Computed values

DFT-r2SCAN predicts that Ag2Pt3Tm (R3m, rhombohedral) has a volume of the unit cell (hexagonal axes) of 321.8 Å³, a number of formula units Z of 3 and a volume per atom of 17.88 Å³. DFT-r2SCAN gives Sr7ZrN6 (Pbcn) a cell volume of 1139 Å³ and a number of atoms in the cell of 56. DFT-r2SCAN predicts that Au2CaY3 (Pmc21, orthorhombic) has a volume of the conventional unit cell (12 atoms) of 322.8 Å³. HSE12 gives CdPt2 (P-3m1, trigonal) a unit-cell volume of 48.74 Å³ and a number of atoms in the cell of 3. PET-OMAD-S (machine-learned potential) gives TaSiC2 (P3m1) a cell volume (Z = 3) of 146.4 Å³. DFT-PBEsol gives PbZnTe2 (C2/m) a unit-cell volume of 715.9 Å³ and a number of atoms in the cell of 24. r2SCAN+rVV10 predicts that TiTeI (R3m) has a unit cell volume (hexagonal axes) of 1071 Å³, a number of formula units Z of 12 and a volume per atom of 29.75 Å³. MACE-MPA-0 (machine-learned potential) gives Bi2O2S (I4/mmm, tetragonal) a conventional cell volume of 178.9 Å³ and a number of atoms in the cell of 10. r2SCAN+rVV10 predicts that Pd3H4 (Fm-3m) has a unit cell volume of 555.0 Å³ and a number of atoms in the cell of 56. DFT-PBEsol predicts that Sn2BiSbSeS4 (Cm) has a volume of the unit cell (18 atoms) of 464.3 Å³. SevenNet-0 (machine-learned potential) gives CHf2S5Zr4 (P3m1, trigonal) (remark: doubtful: it relaxed to a cell whose proportions differ from the given one's by over 8%) a cell volume V (12 atoms) of 203.4 Å³. MACE-MPA-0 (machine-learned potential) gives Ca2DyO3 (P-3m1, trigonal) a unit cell volume (Z = 1) of 87.03 Å³.